Simulation summary

We ran hybrid DFT (HSE06) on Co substituting for Sr in monoclinic ordered SrSe0.25S0.75 (space group No. 12) (4i position, fractional coordinates 0.37, 0, 0.13) and found that its (3+/0) thermodynamic transition level above the valence band edge is 0.19 eV, its (3+/0) thermodynamic transition level below the conduction band edge is 3.08 eV, its (0/-) thermodynamic transition level above the valence band edge is 2.23 eV and its (0/-) thermodynamic transition level below the conduction band edge is 1.04 eV.
We ran HSE06 + spin-orbit coupling on holes in B-Nb2O5 (space group C2/c) and found that its Seebeck coefficient S at T = 900 K and doping concentration 1e+18 cm⁻³ is 802 uV/K, its Seebeck coefficient S at T = 900 K and doping concentration 1e+19 cm⁻³ is 604 uV/K, its Seebeck coefficient S at T = 900 K and doping concentration 1e+20 cm⁻³ is 406 uV/K and its Seebeck coefficient S at T = 900 K and doping concentration 1e+21 cm⁻³ is 216 uV/K.
When monoclinic O6 Ti2 Zr1 (space group No. 8) is calculated with DFT (r2SCAN), the static dielectric constant ε0 is 34.
When Mg6IrRh2Cu3 (space group C2/m) (at 12 GPa) is calculated with LDA (VWN), the computed bandgap is 0.0 eV.
When monoclinic Bi2 Ga4 In5 (space group No. 12) is calculated with DFT (r2SCAN), the real part of the dielectric function at 633 nm is -20 and the optical dielectric constant (imaginary part, 633 nm) is 30.
We ran DFT (r2SCAN) on Ca4AgO5 (space group I4/m) and found that its nearest-neighbour bond length d(Ag–O) is 2.35 angstrom and its nearest-neighbour bond length d(Ca–O) is 2.35 angstrom.
When tetragonal Cu1 Nb4 Sc1 (space group No. 123) is calculated with hybrid DFT (HSE06) (remark: doubtful: it includes the strain energy of another functional's geometry), the ΔEf is 0.2 eV/atom.
When CaZrO3 (space group R3c) is calculated with DFT (r2SCAN), the electron polaron coupling constant α is 4.25, the stabilisation energy of the electron polaron is 363 meV, the hole Fröhlich parameter αh is 4.66, the Eb (hole polaron) is 399 meV and the effective LO phonon energy ħω_LO is 80 meV.
We ran DFT (r2SCAN) on monoclinic Bi2 O11 Te4 (space group No. 14) and found that its electronic band gap at the r2SCAN level without SOC is 3.32 eV.
We ran DFT (r2SCAN) on tetragonal Al4 Ga1 La2 Zn3 (space group No. 115) and found that its N_5d(EF) of La in states/(eV·La atom) is 0.38, its N_4f(EF) of La in states/(eV·La atom) is 0.096, its N_3d(EF) of Zn in states/(eV·Zn atom) is 0.009, its N_4s(EF) of Ga in states/(eV·Ga atom) is 0.049, its N_4p(EF) of Ga in states/(eV·Ga atom) is 0.15 and its N_3p(EF) of Al in states/(eV·Al atom) is 0.20.
When tetragonal Ge1 In2 Mg1 N4 (space group No. 121) is calculated with DFT (r2SCAN), the highest phonon frequency ω_max is 722 1/cm, the highest LO phonon frequency at Γ is 722 1/cm, the mean phonon frequency is 385 1/cm, the ΘD from the first moment of the phonon DOS is 740 K, the max. phononic bandgap width is 95 1/cm and the zero-point energy is 71.7 meV atom⁻¹.
When monoclinic In1 O6 Os1 Sr2 (space group No. 14) (at 300 kelvin) is calculated with DFT (r2SCAN), the third- to second-order force ratio F3/F2 in percent at classical thermal displacements is 16, the percent of heat-carrying phonon scattering due to four-phonon processes is 9 and the percentage of κ_lat carried by phonon coherences is 11.
We ran r2SCAN+rVV10 on amorphous B56H14O8Si22 (1.694 g/cc) (remark: a learned potential made the glass; this method failed its lab check; its conductivities tend to be low) and found that its κAF at 300 K is 0.504 W m-1 K-1 and its thermal diffusivity κ/(ρc) at 300 K is 0.296 mm²/s.
When orthorhombic As1 S4 Sc5 (space group No. 71) is calculated with DFT (r2SCAN), the phonon-limited resistivity along the most conductive direction at 300 K is 30.28 μΩ·cm.
When trigonal C2 Sc2 Ta1 (space group No. 164) is calculated with DFT (r2SCAN), the mass density is 6.79 g/cc, the energy above the lowest-energy combination of other phases is -56 meV atom⁻¹, the cohesive energy Ec is 7.01 eV/atom and the total DOS at the Fermi energy is 0.29 per eV per atom.
We ran DFT (r2SCAN) on the GdSi2/3C-SiC(001) interface and found that its interfacial energy is 1.56 J m⁻².
When rhombohedral Li4 Nb3 O12 Ta1 (space group No. 146) is calculated with DFT (r2SCAN), the one-dimensional rms displacement of Li atoms at 0 K is 0.089 angstrom, the one-dimensional rms displacement of Ta atoms at 0 K is 0.027 angstrom, the one-dimensional rms displacement of Nb atoms at 0 K is 0.032 angstrom and the one-dimensional rms displacement of O atoms at 0 K is 0.056 angstrom.
We ran r2SCAN+rVV10 on orthorhombic gold monofluoride (space group No. 62) and found that its B0 is 49 GPa.
When the (110) surface of Li2PdSb (space group F-43m) (ending in Li2PdSb over Li2PdSb) is calculated with DFT (r2SCAN), the mean of the two principal surface stresses (tension positive) is -0.1 N/m.
When Hf2Si3 (space group Pmmn) is calculated with r2SCAN+rVV10, the mass density is 8.95 g/cc, the energy above the lowest-energy combination of other phases is 5 meV atom⁻¹, the cohesive energy Ec is 6.27 eV/atom and the total DOS at the Fermi energy is 0.31 per eV per atom.
When a (102)-oriented tetragonal Ba1 P1 Sb1 Zn1 surface (space group No. 129) is calculated with r2SCAN+rVV10, the surface energy per unit area is 0.6 J m⁻².
When rhombohedral As1 P3 (space group No. 146) is calculated with TASK, the computed Eg (direct) is 1.959 eV.
We ran hybrid DFT (HSE06) on amorphous Si0.9Sr0.1OxNy (N/(N+O) = 0.17) (remark: a learned potential made the glass) and found that its computed Eg including tail states is 4.597 eV.
When monoclinic Ge4 Ir3 Rh1 (space group No. 6) is calculated with DFT (r2SCAN), the single-crystal elastic constant C44 is 73.9 GPa, the single-crystal elastic constant C55 is 78.9 GPa, the single-crystal elastic constant C66 is 98.6 GPa, the single-crystal elastic constant C15 is -1.0 GPa, the single-crystal elastic constant C25 is -3.0 GPa and the single-crystal elastic constant C35 is 0.2 GPa.